First-principles data

r²SCAN+U run on Bi6VO8(PO4)2 in C2 finished: energy offset ΔE to the next same-spin valence band = 0.61 eV